DFT (r2SCAN) gives rhombohedral Ta4C3 in R3m a density of 14.67 g cm⁻³, a formation energy ΔE_cp relative to the most competing phases of 59 meV/atom, a cohesive energy (E_coh) of 8.47 eV/atom and a DOS at E_F of 0.19 per eV per atom.
DFT (PBE) gives orthorhombic YOs2IrB2 in Cmmm a density of 14.01 g cm⁻³, a formation energy ΔE_cp relative to the most competing phases of 53 meV/atom, a cohesive energy (E_coh) of 7.26 eV/atom and a DOS at E_F of 0.61 per eV per atom.
DFT (PBEsol) predicts that monoclinic ordered W0.2Mo0.8Te0.8Se1.2 in Cm has a density of 7.72 g cm⁻³.
r²SCAN+rVV10 gives rhombohedral Sr2BN2I in R-3m a density of 4.10 g cm⁻³, a formation energy ΔE_cp relative to the most competing phases of -11 meV/atom and a cohesive energy (E_coh) of 5.05 eV/atom. Experimentally, Sr2BN2I (monoclinic) has a density of 3.936 g/cm³ (calculated from X-ray cell).
DFT (r2SCAN) predicts that LiLa2RuO6 in P21/c has a density of 6.51 g cm⁻³, a formation energy ΔE_cp relative to the most competing phases of -50 meV/atom and a cohesive energy (E_coh) of 5.99 eV/atom.
DFT (r2SCAN) predicts that Na3MgNbO5 in P-1 (no spin) has a density of 3.90 g cm⁻³ and a cohesive energy (E_coh) of 5.07 eV/atom.
DFT (r2SCAN) predicts that hexagonal URuGa in P-62m (no spin) has a density of 12.62 g cm⁻³, a cohesive energy (E_coh) of 5.19 eV/atom and a DOS at E_F of 1.235 per eV per atom.
DFT (r2SCAN) predicts that rhombohedral ScCoH6 in R-3m has a density of 3.43 g cm⁻³, a formation energy ΔE_cp relative to the most competing phases of 83 meV/atom and a cohesive energy (E_coh) of 3.06 eV/atom.
DFT (PBE) gives Y2Al3Si2 in C2/m a density of 3.89 g cm⁻³, a formation energy ΔE_cp relative to the most competing phases of -11 meV/atom, a cohesive energy (E_coh) of 4.53 eV/atom and a DOS at E_F of 0.29 per eV per atom.
DFT (r2SCAN) predicts that hexagonal ScPtBe in P63/mmc (no spin) has a density of 8.87 g cm⁻³, a cohesive energy (E_coh) of 5.38 eV/atom and a DOS at E_F of 0.60 per eV per atom.
DFT (r2SCAN) predicts that orthorhombic MgHfNi2P2 in Pmn21 has a density of 7.81 g cm⁻³, a formation energy ΔE_cp relative to the most competing phases of 24 meV/atom, a cohesive energy (E_coh) of 4.94 eV/atom and a DOS at E_F of 0.06 per eV per atom.
r²SCAN+rVV10 gives rhombohedral CsZn2(BO3)Cl2 in R32 a density of 3.20 g cm⁻³, a formation energy ΔE_cp relative to the most competing phases of 39 meV/atom and a cohesive energy (E_coh) of 4.47 eV/atom.
r²SCAN+U+rVV10 predicts that Fe2MoI6 in P-1 has a density of 5.28 g cm⁻³.
r²SCAN+rVV10 gives orthorhombic Zn(OH)2 in Cmc21 a density of 3.82 g cm⁻³ and a cohesive energy (E_coh) of 3.68 eV/atom. Measurements on Zn(OH)2 (P212121) find a density of 3.082 g/cm³.
r²SCAN+U gives triclinic La4Mn2PdPtO12 in P-1 a density of 7.53 g cm⁻³ and a formation energy ΔE_cp relative to the most competing phases of 52 meV/atom.
r²SCAN+rVV10 gives cubic Tl4AuI3 in Im-3m a density of 8.57 g cm⁻³ and a cohesive energy (E_coh) of 2.61 eV/atom.
DFT (PBE) predicts that tetragonal SrFeH8 in P42/nmc has a density of 3.04 g cm⁻³, a formation energy ΔE_cp relative to the most competing phases of 28 meV/atom and a cohesive energy (E_coh) of 2.67 eV/atom.
DFT (r2SCAN) gives hexagonal Hf6FeIn2 in P-62m a density of 12.00 g cm⁻³, a formation energy ΔE_cp relative to the most competing phases of 16 meV/atom, a cohesive energy (E_coh) of 5.48 eV/atom and a DOS at E_F of 0.85 per eV per atom.
DFT (r2SCAN) predicts that LaAgAu in Pnma has a density of 10.23 g cm⁻³, a cohesive energy (E_coh) of 4.03 eV/atom and a DOS at E_F of 0.799 per eV per atom.
DFT (r2SCAN) predicts that tetragonal TlPuO3 in P4/mbm has a density of 10.17 g cm⁻³, a formation energy ΔE_cp relative to the most competing phases of 107 meV/atom and a cohesive energy (E_coh) of 5.11 eV/atom.
r²SCAN+D4 gives orthorhombic GeTe in Pnma a density of 5.88 g cm⁻³ and a formation energy ΔE_cp relative to the most competing phases of 41 meV/atom. In experiments on GeTe (R3m), the density is 6.2 g/cm³.
DFT (r2SCAN) predicts that rhombohedral MgGa2O4 in R3m has a density of 5.28 g cm⁻³, a formation energy ΔE_cp relative to the most competing phases of 27 meV/atom and a cohesive energy (E_coh) of 5.04 eV/atom. Measurements on MgGa2O4 (spinel, Fd-3m) find a density of 5.298 g/cm³ (X-ray density).
DFT (r2SCAN) gives tetragonal LiFeS2 in I-42d a density of 2.67 g cm⁻³, a formation energy ΔE_cp relative to the most competing phases of -27 meV/atom and a cohesive energy (E_coh) of 3.99 eV/atom.
r²SCAN+U+rVV10 gives monoclinic Co3Ti2Br12 in Cm a density of 4.52 g cm⁻³ and a formation energy ΔE_cp relative to the most competing phases of 1 meV/atom.
r²SCAN+U predicts that wurtzite CoO in P63mc has a density of 5.21 g cm⁻³ and a formation energy ΔE_cp relative to the most competing phases of -89 meV/atom. Experimentally, CoO (cubic, Fm-3m) has a density of 6.43 g/cm³.
DFT (r2SCAN) predicts that tetragonal Zr2Ag2Tl in I4/mmm has a density of 9.83 g cm⁻³, a formation energy ΔE_cp relative to the most competing phases of 64 meV/atom, a cohesive energy (E_coh) of 3.90 eV/atom and a DOS at E_F of 0.67 per eV per atom.
r²SCAN+U predicts that triclinic FeMo2O7 in P-1 has a density of 3.11 g cm⁻³.
DFT (r2SCAN) gives cubic Li3SbS4 in P-43m a density of 2.59 g cm⁻³ and a cohesive energy (E_coh) of 3.36 eV/atom.
DFT (r2SCAN) predicts that cubic Fe3Zn in Pm-3m has a density of 8.00 g cm⁻³, a formation energy ΔE_cp relative to the most competing phases of 25 meV/atom, a cohesive energy (E_coh) of 3.85 eV/atom and a DOS at E_F of 0.67 per eV per atom.
r²SCAN+rVV10 gives trigonal BaGe2S5 in P31m a density of 3.81 g cm⁻³, a formation energy ΔE_cp relative to the most competing phases of 32 meV/atom and a cohesive energy (E_coh) of 4.19 eV/atom. Measurements on BaGe2S5 (cubic, Fd-3m) find a density of 3.48 g/cm³.
DFT (r2SCAN) predicts that Ta5Ge4 in I4/m has a density of 11.79 g cm⁻³, a cohesive energy (E_coh) of 6.25 eV/atom and a DOS at E_F of 0.633 per eV per atom.
DFT (PBE) predicts that monoclinic LaB3O6 in P21 has a density of 4.88 g cm⁻³, a formation energy ΔE_cp relative to the most competing phases of 31 meV/atom and a cohesive energy (E_coh) of 6.90 eV/atom. In experiments on LaB3O6 (C2/c), the density is 4.219 g/cm³ (single crystal, calculated from X-ray cell).